First-principles data

r2SCAN and r2SCAN+rVV10 gives strontium tin sulfide (Sr$_3$SnS$_4$) in Pmm2 (remark: signs depend on the cell's orientation) a purely electronic Pockels coefficient r51 of 18.5 pm/V, a purely electronic Pockels coefficient r13 of 17.1 pm/V, a purely electronic Pockels coefficient r33 of 3.72 pm/V, a purely electronic Pockels coefficient r42 of 0.37 pm/V and a purely electronic Pockels coefficient r23 of 0.46 pm/V.
r2SCAN meta-GGA gives Na3AsS3 in P213 (remark: signs depend on the cell's orientation) a purely electronic Pockels coefficient r41 of -0.10 pm/V.
r2SCAN meta-GGA predicts that Ba5Si2N6 in P212121 (remark: signs depend on the cell's orientation) has a purely electronic Pockels coefficient r63 of 0.80 pm/V, a purely electronic Pockels coefficient r41 of 0.76 pm/V and a purely electronic Pockels coefficient r52 of 0.72 pm/V.
r2SCAN meta-GGA predicts that Al$_{10}$Si$_2$O$_{19}$ in Pm (remark: signs depend on the cell's orientation) has a purely electronic Pockels coefficient r33 of -0.14 pm/V, a purely electronic Pockels coefficient r42 of 0.06 pm/V, a purely electronic Pockels coefficient r53 of 0.05 pm/V, a purely electronic Pockels coefficient r31 of 0.05 pm/V, a purely electronic Pockels coefficient r13 of 0.05 pm/V and a purely electronic Pockels coefficient r62 of 0.00 pm/V.